DFT results

- rhombohedral Mn$_{4}$S$_{8}$Zn (R$\bar{3}$m, No. 166): r2SCAN volume 18.8 Å³ per atom